Calculated properties

| Compound | Space group | Method | Size of the S NMR quadrupolar coupling CQ [MHz] | Highest pure quadrupole resonance frequency of sulfur [MHz] | Chlorine electric field gradient (Vzz) [×10²¹ V/m²] | Electric field gradient asymmetry η at the chlorine nucleus | Size of the Cl NMR quadrupolar coupling CQ [MHz] | Highest pure quadrupole resonance frequency of chlorine [MHz] |
|---|---|---|---|---|---|---|---|---|
| C12H9ClN4OS | No. 2 | r²SCAN+rVV10 | 36.1 | 20.0 | 35.5 | 0.19 | 70.2 | 35.3 |